| Compound | Symmetry | Theory | Result |
|---|---|---|---|
| C4H6ClCuN10 | P2/c | r2SCAN+rVV10 | distance to the next valence band 0.09 eV |
| GaZnCuMn | Pmmm, orthorhombic | DFT (r2SCAN) | density 7.85 g/cm³; energy above competing phases 32 meV/atom; cohesive energy 3.00 eV/atom; states at Fermi level 0.26 per eV per atom |